DFT results

- Ba$_2$ZnMoO$_6$ [Fm$\bar{3}$m], Mo antisite on the Zn site: r2SCAN with HSE06 band edges ZPL for capture of a valence-band hole (initial charge state +1) 3.14 eV, E$_{rel}$ (h⁺ capture at q = +1) 0.77 eV, average phonon energy ⟨ħω⟩ for hole trapping at a defect of charge +1 59 meV, lower-bound Huang-Rhys factor for capture of a hole by the defect with charge +1 12.9, ΔE$_b$ (classical, nonradiative hole capture, q = +1) 1.83 eV, peak emission energy E$_{em}$ for hole capture at charge +1 (if radiative) 2.37 eV
- Zn$_2$AlO$_2$N [Cmc2$_1$], C on the N site: r2SCAN with HSE06 band edges (remark: further charges may be stable) ZPL for capture of a valence-band hole (initial charge state -1) 2.19 eV, E$_{rel}$ (h⁺ capture at q = -1) 0.68 eV, average phonon energy ⟨ħω⟩ for hole trapping at a defect of charge -1 62 meV, lower-bound Huang-Rhys factor for capture of a hole by the defect with charge -1 10.9, ΔE$_b$ (classical, nonradiative hole capture, q = -1) 0.84 eV, peak emission energy E$_{em}$ for hole capture at charge -1 (if radiative) 1.51 eV
- barium hexafluorostannate (BaSnF6) [R-3], native fluorine interstitial (F_i): r2SCAN with HSE06 band edges zero-phonon transition energy for electron capture by the q = 0 defect 4.95 eV, Franck-Condon shift d$_{FC}$ for capture of an electron by a center of charge 0 2.51 eV, E$_{em}$ (radiative e⁻ capture, initial charge 0) 2.44 eV, emission linewidth at 300 K for electron capture by the 0 charge state 0.95 eV
- α-TeO$_2$, N on the O site: r2SCAN with HSE06 band edges zero-phonon transition energy for electron capture by the q = 0 defect 2.92 eV, Franck-Condon shift d$_{FC}$ for capture of an electron by a center of charge 0 0.91 eV, average phonon energy for electron capture in charge state 0 49 meV, Huang–Rhys factor (lower bound) for electron capture in the 0 charge state 18.8, classical barrier for nonradiative electron capture in the 0 charge state 1.10 eV, E$_{em}$ (radiative e⁻ capture, initial charge 0) 2.01 eV
- ordered Hf$_{0.25}$Zr$_{0.75}$O$_2$ [I$\bar{4}$2m], Nb on the Zr site, 4d position, fractional coordinates 0, 0.5, 0.25: hybrid DFT (HSE06) ZPL for capture of a valence-band hole (initial charge state 0) 3.91 eV, E$_{rel}$ (h⁺ capture at q = 0) 1.11 eV, average phonon energy ⟨ħω⟩ for hole trapping at a defect of charge 0 71 meV, lower-bound Huang-Rhys factor for capture of a hole by the defect with charge 0 15.7, ΔE$_b$ (classical, nonradiative hole capture, q = 0) 1.76 eV, peak emission energy E$_{em}$ for hole capture at charge 0 (if radiative) 2.80 eV
- TiGeO$_4$ [P2$_1$/c], Al on the Ti site: r2SCAN with HSE06 band edges (remark: further charges may be stable) zero-phonon transition energy for electron capture by the q = 0 defect 2.81 eV, Franck-Condon shift d$_{FC}$ for capture of an electron by a center of charge 0 0.97 eV, average phonon energy for electron capture in charge state 0 63 meV, Huang–Rhys factor (lower bound) for electron capture in the 0 charge state 15.2, classical barrier for nonradiative electron capture in the 0 charge state 0.88 eV, E$_{em}$ (radiative e⁻ capture, initial charge 0) 1.85 eV
- AgZn$_3$GaS$_5$ [P1], S vacancy defect, at (0.1, 0.13, 0.4), Wyckoff 1a: r2SCAN with HSE06 band edges (remark: further charges may be stable) zero-phonon transition energy for electron capture by the q = +2 defect 1.44 eV, Franck-Condon shift d$_{FC}$ for capture of an electron by a center of charge +2 1.10 eV, average phonon energy for electron capture in charge state +2 19 meV, classical barrier for nonradiative electron capture in the +2 charge state 0.03 eV
- hexagonal CrSi$_2$, As on the Si site: r2SCAN with HSE06 band edges ZPL for capture of a valence-band hole (initial charge state 0) 1.03 eV, E$_{rel}$ (h⁺ capture at q = 0) 0.14 eV, average phonon energy ⟨ħω⟩ for hole trapping at a defect of charge 0 45 meV, lower-bound Huang-Rhys factor for capture of a hole by the defect with charge 0 3.1, ΔE$_b$ (classical, nonradiative hole capture, q = 0) 1.39 eV, peak emission energy E$_{em}$ for hole capture at charge 0 (if radiative) 0.89 eV